1. LaAg5 (F-43m, no. 216): DFT (PBEsol) lowest zone-center optical phonon frequency (negative if imaginary) 56.51 cm^-1, dimensionless electron–phonon coupling λ_el-ph 0.267, electron mean free path at room temperature 8.593 nm
2. Fe2Sb3 (R-3c, no. 167): DFT (r2SCAN) net magnetization 0.00 Bohr magnetons per atom
3. InF3 (R-3c, no. 167): DFT (r2SCAN) band gap pressure coefficient 42.7 meV/GPa, computed dE_g/d ln V -0.67 eV, computed volume deformation potential of the minimum direct band gap -0.26 eV, hydrostatic bulk modulus 15.6 GPa
4. ScAlV2O6 (P1): r²SCAN+U shifted to the HSE06 gap static refractive index n(0) 2.12, high-frequency dielectric constant 4.50, index of refraction n for 589 nm light 2.23, static electronic birefringence 0.085, optical anisotropy Δn (589 nm) 0.128, energy at which direct absorption first reaches 1 per micrometre 2.64 eV
5. beta-Ba2TiO4: r²SCAN+rVV10 computed minimum direct band gap 4.91 eV
6. Li6AgF12 (R-3): DFT (r2SCAN) μ_0M 0.059 T, spin polarization at E_F -100 %
7. CaLa2Ru (C2/m, no. 12), (100) face, 18.8 Å slab: hybrid DFT (HSE06) computed band gap E_g 0.00 eV
8. alpha-SnS (Pnma, no. 62), Sn_i center, under the most favorable growth conditions for the defect: r²SCAN+rVV10 with HSE06 band edges formation energy at the VBM for charge state +3 1.18 eV, formation energy at the VBM for charge state +2 1.33 eV, formation energy at the VBM for charge state +1 2.25 eV, formation energy at the VBM for charge state 0 2.81 eV, formation energy at the VBM for charge state -1 4.17 eV, formation energy at the VBM for charge state -2 5.08 eV
9. RbAu(SO4)2 (P-1), at 300 K: DFT (r2SCAN) LTC along the b-axis 0.68 W/mK, κ_lat (c axis) 0.86 W/mK
10. BaFe2Cl8 (C2/c): r²SCAN+U+rVV10 electron m* (∥ b) 46 m_0
11. Sc2Cu5Zn12 (R-3m, no. 166): DFT (r2SCAN) real part of the relative permittivity at 633 nm -8.7, dielectric loss factor ε″ at 633 nm wavelength 12
12. CaPt2Al3 (C2/m, no. 12): DFT (r2SCAN) density of states at the Fermi level with spin-orbit coupling 0.34 per eV per atom, cohesive energy E_c including the spin-orbit interaction 4.84 eV/atom
13. CaAl2SiO6 (P2/c): r²SCAN with spin–orbit coupling r2SCAN+SOC band gap 5.58 eV
14. TaZn2Ga4 (I4/mmm, no. 139): DFT (r2SCAN) tantalum 5d density of states at the Fermi energy per eV per tantalum atom 0.57, zinc 3d density of states at the Fermi energy per eV per zinc atom 0.014, gallium 4s density of states at the Fermi energy per eV per gallium atom 0.077, gallium 4p density of states at the Fermi energy per eV per gallium atom 0.29
15. ZrPt2Cu (Pmmn, no. 59): DFT (r2SCAN) incompressibility 202 GPa
16. Fdd2 Sr3P4(100) on Pm-3m BaSnO3(100): r²SCAN+rVV10 shortest interfacial contact distance 2.39 angstrom